Negative charge carriers (e⁻) in sodium ytterbium cadmium antimonide (Na2YbCdSb2) in Pmc21 was studied in HSE06 + spin-orbit coupling, where its Seebeck coefficient at 300 K (doping 1e+18 per cm³) equals -439 μV/K, its Seebeck coefficient at 300 K (doping 1e+19 per cm³) equals -256 μV/K, its Seebeck coefficient at 300 K (doping 1e+20 per cm³) equals -105 μV/K and its Seebeck coefficient at 300 K (doping 1e+21 per cm³) equals -40 μV/K.